Simulation summary

ScCu2NiB (P4/mmm) | DFT (PBEsol) | computed band gap 0.0 eV